Calculations on Cs$_{2}$NaGaI$_{4}$ [P2/m, #10] with HSE03 yield a unit-cell volume of 371.1 Å³ and a number of atoms in the cell of 8.
With MACE-MPA-0 (machine-learned potential), we obtain for Ti$_{4}$GaN$_{2}$S [P-6m2, #187] a unit-cell volume of 101.1 Å³, a number of atoms in the cell of 8 and a volume per atom of 12.64 Å³.